First-principles data

CaTi5Ag (P21/m); r²SCAN; mean atomic volume: 19.6 Å³ per atom